First-principles data

## cesium trifluoromethoxide (space group No. 14)
hybrid DFT (HSE06) results
electronic dielectric constant: 1.95
refractive index: 1.40
double refraction: 0.016
R (below E_g): 0.027
electronic polarizability: 6.26 Å³ per formula unit

## NiLa2O4 (space group No. 64)
PBEsol+DMFT results
largest long-lived d-shell local moment in the paramagnetic state: 1.837 μB
maximum short-time (τ = 0) d-shell moment: 1.888 μB